Calculated properties

Crystal  Symmetry  System  Theory  Result
Sc2AlSi2  P4/mbm  (310) surface, ending in Si over Sc  r2SCAN  shift of the outer Si atoms toward the vacuum, relative to the slab midplane 0.01 Å
C7H6NNaO3S2(012)  P212121  terminated by H over H, H and NaHOS  r2SCAN+rVV10  shift of the outer H atoms toward the vacuum, relative to the slab midplane -0.26 Å
Cr2XeF10(001)  P-1  terminated by F over CrF, F, F, Xe and F  r2SCAN+U+rVV10  shift of the outer F atoms toward the vacuum, relative to the slab midplane -0.99 Å
La3Ni2As2N3  I4/mmm  (112) surface, ending in As over LaN  r2SCAN  shift of the outer As atoms toward the vacuum, relative to the slab midplane 0.22 Å
CaGa4O7 (calcium gallium oxide)  C2/c  (110) surface, terminated by O over Ga and O  r2SCAN  shift of the outer O atoms toward the vacuum, relative to the slab midplane 0.01 Å
Ba5CaTe6 (barium calcium telluride)  C2/m  (010) surface, terminated by 2 Ba over 2 Te  r2SCAN+rVV10  shift of the outer Ba atoms toward the vacuum, relative to the slab midplane -0.17 Å
antiperovskite Y3AlC(210)  -  terminated by a half-occupied layer of YAl over Y2C  r2SCAN  shift of the outer Al atoms toward the vacuum, relative to the slab midplane -0.55 Å; shift of the outer Y atoms toward the vacuum, relative to the slab midplane -0.35 Å
orthorhombic IrSi(100)  -  terminated by Si over 2 Ir  r2SCAN  shift of the outer Si atoms toward the vacuum, relative to the slab midplane -0.18 Å
PbAl2O4 (lead aluminum oxide)  Ama2  (010) surface, terminated by a half-occupied layer of O over Pb  r2SCAN  shift of the outer O atoms toward the vacuum, relative to the slab midplane -0.06 Å
MnCoB3 (manganese cobalt boride)  Cmcm  (010) surface, terminated by Co over B  r2SCAN  shift of the outer Co atoms toward the vacuum, relative to the slab midplane -0.06 Å
BiIn2Te4 (bismuth indium telluride)  P4/nnc  (100) surface, terminated by Te over Te and BiIn2  r2SCAN+rVV10  shift of the outer Te atoms toward the vacuum, relative to the slab midplane -0.21 Å
Fe3Ge  Fm-3m  (111) surface, ending in half a plane of Ge over Fe  r2SCAN  shift of the outer Ge atoms toward the vacuum, relative to the slab midplane -0.15 Å
L12 TiPt3(111)  Pm-3m  terminated by TiPt3 over TiPt3  r2SCAN  shift of the outer Ti atoms toward the vacuum, relative to the slab midplane -0.13 Å; shift of the outer Pt atoms toward the vacuum, relative to the slab midplane 0.01 Å
Sr2RhIrO6 (strontium rhodium iridium oxide)  C2/m  (010) surface, terminated by Sr2RhIrO6 over Sr2RhIrO6  r2SCAN  shift of the outer Sr atoms toward the vacuum, relative to the slab midplane 0.18 Å; shift of the outer Rh atoms toward the vacuum, relative to the slab midplane -0.12 Å; shift of the outer Ir atoms toward the vacuum, relative to the slab midplane -0.09 Å
Ca2FeGaO5  Pnma  (100) surface, ending in 2 O over O  r2SCAN+U  shift of the outer O atoms toward the vacuum, relative to the slab midplane -0.18 Å
HoCo2Ge2  I4/mmm  (103) surface, ending in Co over Ge  r2SCAN  shift of the outer Co atoms toward the vacuum, relative to the slab midplane -0.41 Å
La3BO3N2(101)  Pnma  terminated by LaN over O  r2SCAN  shift of the outer N atoms toward the vacuum, relative to the slab midplane -0.03 Å; shift of the outer La atoms toward the vacuum, relative to the slab midplane -0.19 Å
ZnPtAsO6  P-31c  (0001) surface, ending in half a plane of Zn over 3 O  r2SCAN  shift of the outer Zn atoms toward the vacuum, relative to the slab midplane -1.04 Å
CaCo(CO3)2(0001)  R-3  terminated by a half-occupied layer of Co over CO3  r2SCAN+U  shift of the outer Co atoms toward the vacuum, relative to the slab midplane -0.34 Å
Ag2AuSiS4  I-42m  (001) surface, ending in half a plane of Ag over 2 S  r2SCAN  shift of the outer Ag atoms toward the vacuum, relative to the slab midplane -1.12 Å
Nd3TaO7 (neodymium tantalum oxide)  C2221  (011) surface, terminated by O over O, O and 2 O  r2SCAN  shift of the outer O atoms toward the vacuum, relative to the slab midplane -0.07 Å
SrCd2As2  P-3m1  (10-12) surface, ending in As over Cd  r2SCAN+rVV10  shift of the outer As atoms toward the vacuum, relative to the slab midplane 0.05 Å
Zn3V2O8 (zinc vanadium oxide)  Cmce  (010) surface, terminated by a half-occupied layer of ZnO2 over VO2  r2SCAN  shift of the outer Zn atoms toward the vacuum, relative to the slab midplane -0.65 Å
SrV(AsO4)2(001)  C2/m  terminated by a half-occupied layer of Sr over O  r2SCAN+U  shift of the outer Sr atoms toward the vacuum, relative to the slab midplane -0.43 Å
CaMg2Bi2  P-3m1  (0001) surface, ending in Mg over Bi  r2SCAN+rVV10  shift of the outer Mg atoms toward the vacuum, relative to the slab midplane -0.25 Å
Ba4Mn3O10  Cmce  (001) surface, ending in half a plane of O over BaMnO2, Ba, 2 O, Mn, 2 O, Ba, BaMnO2, 2 O and Mn  r2SCAN+U  shift of the outer O atoms toward the vacuum, relative to the slab midplane -0.28 Å
AlGeO3(0001)  P-31m  terminated by Ge over 3 O  r2SCAN  shift of the outer Ge atoms toward the vacuum, relative to the slab midplane 0.04 Å
orthorhombic SrCuO2(010)  -  terminated by O over Sr  r2SCAN  shift of the outer O atoms toward the vacuum, relative to the slab midplane -0.01 Å
TiVP (titanium vanadium phosphide)  Pnma  (210) surface, terminated by P over Ti  r2SCAN  shift of the outer P atoms toward the vacuum, relative to the slab midplane 0.03 Å